Computed values

We ran PBEsol on rutile VO2 (remark: doubtful) and found that its volume of the conventional unit cell is 57.34 Å³ and its number of atoms in the cell is 6.

We ran r2SCAN on InPt2Sb (P-6m2, hexagonal) and found that its unit cell volume (Z = 1) is 81.60 Å³.

We ran r2SCAN on Ba4SrAu2O8 (I4/mmm) and found that its cell volume V is 511.2 Å³, its number of formula units Z is 2 and its volume per atom is 17.04 Å³.

We ran PET-OMat-S (machine-learned potential) on Ag2Se (P21/c) and found that its volume of the unit cell (12 atoms) is 261.8 Å³.

We ran r2SCAN on HgRbF2Br (P21/m, monoclinic) and found that its conventional cell volume is 258.0 Å³ and its number of formula units Z is 2.

We ran r²SCAN+rVV10 on Au2PtO5 (P21/c, monoclinic) and found that its unit cell volume (32 atoms) is 408.6 Å³ and its volume per atom is 12.77 Å³.

When CsRb4F5 (C2/m) is calculated with HSE06, the unit-cell volume is 479.7 Å³, the number of formula units Z is 2 and the volume per atom is 23.99 Å³.

We ran Stillinger-Weber (force field) on ZnCd2S2Se (Imm2, orthorhombic) and found that its unit-cell volume (12 atoms) is 289.4 Å³.

We ran r2SCAN on Pd3Ru3Ge2Si (Amm2, orthorhombic) and found that its volume of the conventional unit cell (18 atoms) is 260.0 Å³.

When Na4InBr5 (I4/m) is calculated with vdW-DF-cx, the volume of the conventional unit cell is 573.2 Å³ and the number of formula units Z is 2.

We ran r2SCAN on Ba2SrTeO6 (C2/m) and found that its conventional cell volume is 318.2 Å³ and its number of atoms in the cell is 20.

We ran r²SCAN+U on PdO2 (P-3m1, trigonal) and found that its unit cell volume is 35.40 Å³ and its number of atoms in the cell is 3.

We ran LDA on Pd3Cs2Se4 (Fmmm, orthorhombic) and found that its volume of the conventional unit cell is 963.0 Å³, its number of formula units Z is 4 and its volume per atom is 26.75 Å³.

When GeSi3 (Imm2, orthorhombic) is calculated with r2SCAN, the volume of the conventional unit cell is 331.0 Å³ and the number of formula units Z is 4.

We ran PBEsol on Mg2ZnO3 (P-3m1) and found that its volume of the unit cell is 56.83 Å³ and its number of formula units Z is 1.

We ran r2SCAN on Mg34LaB70 (P6/m, hexagonal) and found that its conventional cell volume is 1020 Å³ and its number of formula units Z is 1.

When MgSO4 (Pnma) is calculated with r2SCAN, the cell volume V (24 atoms) is 272.9 Å³.

We ran r2SCAN on Sr3Pb2SnTe6 (C2/m) and found that its unit cell volume (Z = 2) is 868.8 Å³.

When Ta10VMo (C2/m) is calculated with r²SCAN+rVV10, the cell volume (Z = 2) is 415.4 Å³.

We ran r2SCAN on MnSe (Pm-3n) and found that its unit cell volume is 351.4 Å³, its number of atoms in the cell is 16 and its volume per atom is 21.96 Å³.

We ran PBEsol on BiInCd2O6 (R3, rhombohedral) and found that its unit cell volume (hexagonal axes, Z = 3) is 401.0 Å³.

When Sn2Zr3Sc (P-4m2, tetragonal) is calculated with r2SCAN, the unit cell volume (Z = 1) is 138.9 Å³ and the volume per atom is 23.15 Å³.

When Ga3P2As (Cc, monoclinic) is calculated with HSE06, the unit cell volume is 508.7 Å³, the number of atoms in the cell is 24 and the volume per atom is 21.20 Å³.

When Au2Cu4Pd (P-4m2, tetragonal) is calculated with r2SCAN, the volume of the unit cell (7 atoms) is 103.5 Å³.